First-principles data

compound  space group  case  functional  remark  conduction-band effective mass [m0]
RuI3Cl  Cmcm  -  r²SCAN+rVV10  -  0.92
CoK2SiO4  Pca2_1  -  r²SCAN+U  -  0.60
LuBr2Cl  C2/m  -  r²SCAN+rVV10  -  1.20
BaSbAsO6  P312  -  HSE06  -  0.43
silver zinc iodide  I-4  -  MN15-L  -  0.24
OsLiNa4O6  C2/m  -  r2SCAN  -  5.20
Np2CrRb3S6  C2/m  -  r²SCAN+rVV10  -  4.30
C11H14ClNOS  P2_1  -  r²SCAN+rVV10  -  3.50
Sn2Sb2Se5  P-3m1  -  r²SCAN+rVV10  -  0.23
GaTlCl2F4  C2/m  -  r²SCAN+D3(BJ)-ATM  -  0.65
C15H14Cl2  P-1  -  r²SCAN+rVV10  -  3.00
K3HSe  Pm-3m  -  r²SCAN+rVV10  -  0.50
SrB2HfO6  R-3c  -  r²SCAN+D3(BJ)  doubtful  0.91
Ag2V3PoS6  P-62m  -  r2SCAN  -  1.10
barium lithium orthosilicate  P6_3cm  -  r2SCAN  -  0.51
C6H18SSi2  C2/c  -  r²SCAN+rVV10  -  0.53
antimonic oxide  Cmcm  -  r2SCAN  -  0.33
C7H5NO3S  P21/c  -  r²SCAN+rVV10  -  13.00
ordered inverse spinel magnesium gallium oxide  P4_122  -  r2SCAN  -  0.31
Pu3NpCs4Se8  R-3m  -  r²SCAN+rVV10  -  13.00
AlZnF5  C2/c  -  r2SCAN  -  0.57
K3Cm(AsO4)2  P2_1/m  -  r2SCAN  -  0.50
C13H10BrNO  P2_1  -  r²SCAN+rVV10  -  4.40
dimagnesium iron hexahydride  Fm-3m  under an applied pressure of 10 GPa  PBEsol  -  0.89
Rb2AuLiSe2  C2/m  -  WC  -  0.40
CaSrNI  R3m  -  r²SCAN+rVV10  -  0.54
KCaClBr2  Cmcm  -  PBEsol  -  0.75
MnSrNa2Br6  R3  -  r²SCAN+U+rVV10  -  0.38
NaLiCoCl4  C2  -  r²SCAN+U+rVV10  -  35.00
silver(I) permanganate  P2_1/c  -  r2SCAN  -  2.90
InSc2YN4  Pmmm  -  r2SCAN  -  0.34
MnAgO2  C2/m  -  r²SCAN+U  -  1.00